DFT results

At the r²SCAN level, Al in Fm-3m (at 5 GPa) shows a density of electronic states g(E) within roughly 0.2 eV on either side of the Fermi level of 0.330 states/eV per atom and an average electron speed at the Fermi level of 15.56 10⁵ m/s.
According to GGA-PBEsol, GeCoSi in F-43m has a density of electronic states g(E) within roughly 0.2 eV on either side of the Fermi level of 0.432 states/eV per atom, an average electron speed at the Fermi level of 6.501 10⁵ m/s, a Hill-averaged shear modulus GH of 51.84 GPa, an isotropic Young's modulus in the Voigt–Reuss–Hill (VRH) scheme of 140.0 GPa, a C11 of 211.4 GPa and a C12 of 128.7 GPa.
According to r²SCAN, Nb2ZrCN2 in P3m1 has a density of electronic states g(E) within roughly 0.2 eV on either side of the Fermi level of 0.425 states/eV per atom, a ħω_p (directional average) of 7.197 eV, an in-plane Drude plasma frequency of 7.265 eV, a ħω_p,c of 7.059 eV, a ρ × λ (directional average) of 7.360 10⁻¹⁶ Ω m² and an ab-plane ρ × λ of 7.114 10⁻¹⁶ Ω m².
According to RPBE, rock-salt lanthanum monoantimonide in Fm-3m has a density of electronic states g(E) within roughly 0.2 eV on either side of the Fermi level of 0.126 states/eV per atom.